Computed values

According to r²SCAN, Ti4C3Bi [R-3m, no. 166] has a formation energy from the elements of -0.78 eV per atom.
At the r²SCAN level, AuPt3B [R-3m, no. 166] shows an unscreened Drude plasma frequency ħω_p of 6.02 eV, a minimum unscreened plasma energy over polarizations of 5.00 eV, a lowest plasmon excitation energy of 23.80 eV, a localized surface plasmon resonance quality factor −ε1/ε2 at 633 nm of 0.46, a solar-weighted absorptance of an optically thick sample of 35 % and a daylight transmission at 10 nm thickness of 31 %.
According to r2SCAN with HSE06 band edges, the N_O defect in TaLiO3 [Pnma, no. 62] (on the 8d position, fractional coordinates 0.2, 0.6, 0.71) has a zero-phonon line energy E_ZPL for capture of an electron by the defect with charge 0 of 2.43 eV and an average phonon energy ⟨ħω⟩ for electron trapping at a defect of charge 0 of 61 meV.
According to optB88-vdW, Mo4W3HfN8 [Pm, no. 6] has a density of electronic states g(E) within roughly 0.4 eV on either side of the Fermi level of 0.376 states/eV per atom.
According to r²SCAN, a-Ge50Si13Te37 (at.%) (remark: a learned potential made the glass) has a total dielectric constant (electronic + ionic) of 21.4.
According to r²SCAN, Fe3MnAs4 [Pm, no. 6] (remark: metallic, and in good metals electrons carry most of the heat) has a ratio of bulk modulus to shear modulus of 1.07, a speed of sound (longitudinal) of 4.79 km/s, a transverse sound velocity of 3.09 km/s, an average speed of sound of 3.39 km/s, a Debye temperature TD of 412 K and a κL,min of 1.0 W/m-K.
According to r2SCAN+rVV10, Cs3GaTe4 [Imm2] has a reflectivity (450 nm) of 15 %, a reflectivity (550 nm) of 17 %, a reflectivity (633 nm) of 20 % and a reflectivity (650 nm) of 22 %.
At the r²SCAN level, Ga2MgSiAs4 [I-42m, no. 121] (temperature: 300 K) shows a lattice heat conductivity of 21 W/m-K, a lattice thermal conductivity without isotope scattering of 21 W/m-K, a lattice thermal conductivity κL for 100 nm grains of 7.9 W/m-K, a thermal diffusivity α (lattice only) of 13 mm²/s, a constant-volume heat capacity of 1.63 MJ/(m³ K) and a heat-capacity-weighted anharmonic linewidth-to-frequency ratio in percent of 0.51.
According to HSE06, the (010) surface of ZnSr2AsP [Cmc21, no. 36] (outermost layer Sr, subsurface P, from the bulk band edges) has a valence band maximum below the vacuum level of 2.73 eV.
At the r²SCAN level, NiLa2N [Cmcm, no. 63] shows a worst-axis resistivity scaling figure of merit ρ0 × λ of 77.4 ×10⁻¹⁶ Ω m².
At the r²SCAN level, In5Ag2 [I4/mmm, no. 139] shows a volume-normalized absorption cross section of a small nanosphere in water (400–700 nm) of 4.4 μm²/μm³ and a volume-normalized absorption cross section of a small nanosphere in water (700–1350 nm) of 1.0 μm²/μm³.
At the r2SCAN+rVV10 level, ScTi4Te8 [R-3m] shows a Te 5p electron count per atom (filled states) of 4.5 and an EF-referenced center of mass of the occupied Te 5p partial DOS of -3.12 eV.